Simulation summary

| Compound | Space group | Theory | Unit-cell volume [Å³] | Number of atoms in the cell |
|---|---|---|---|---|
| GaAuZr | P6$_3$/mmc | GGA-PBEsol | 106.3 | 6 |